DFT results

Formula & Symmetry & System & Functional & Remark & Result \\
\hline
CsBiS$_{2}$ & No. 160 & - & GGA-PBEsol & - & compression modulus 40 GPa \\
SrRh$_{2}$F$_{11}$(110) & No. 140 & outermost layer 4 F, subsurface Rh$_{2}$F$_{4}$ & r²SCAN & - & WF 8.89 eV \\
zinc orthostannate & No. 121 & - & AM05 & - & formation energy -1.38 eV atom⁻¹ \\
L10 VPt & - & - & PBEsol+DMFT & - & largest long-lived d-shell local moment in the paramagnetic state 0.358 Bohr magnetons; largest unscreened (instantaneous) d-shell local moment 1.942 Bohr magnetons; quasi-particle mass in units of the bare band mass 1.395 \\
Pd$_{3}$B$_{2}$ & No. 167 & spin-orbit: if heavy & isotropic Eliashberg theory in r2SCAN & - & isotropic Eliashberg T$_{c}$ 0.0 K \\
Na$_{2}$PbZnF$_{8}$ & No. 65 & - & r²SCAN & - & closest Zn–F contact distance 1.85 angstrom; closest Pb–F contact distance 2.05 angstrom; closest Na–F contact distance 2.23 angstrom \\
ordered Sr$_{0.25}$Ca$_{0.75}$Sn$_{3}$ & No. 123 & - & r²SCAN & - & density of states at the Fermi level 0.25 per eV per atom \\
Cd$_{2}$Sn$_{2}$AsP$_{3}$ & No. 5 & - & r2SCAN+SOC & The undoped crystal's own electrons and holes change the coefficient by 10 μV/K or more up to 10¹⁸ per cm³ at 900 K, and the second set's often at heavier doping and lower temperature too. Those values hang on the gap, and on giving electrons and holes the same relaxation time. r2SCAN usually makes a gap too narrow. HSE06 gives these bands a gap of 0.99 eV & σ/τ (undoped, 600 K) 0.0078 ×10¹⁸ per Ω m s; σ/τ (undoped, 900 K) 0.11 ×10¹⁸ per Ω m s \\